First-principles data

r²SCAN gives AgTaF6 [P42/mcm] a unit cell volume of 235.2 Å³ and a number of formula units Z of 2. HSE06 predicts that O'3-sodium nickel oxide has a unit cell volume of 78.32 Å³ and a number of atoms in the cell of 8. PET-OMAD-S (machine-learned potential) predicts that SrNbNO$_{2}$ [Ima2, #46] has a unit cell volume (Z = 4) of 264.0 Å³. SevenNet-0 (machine-learned potential) predicts that ZrAuRh [I4mm, #107] has a unit cell volume of 108.1 Å³ and a number of atoms in the cell of 6.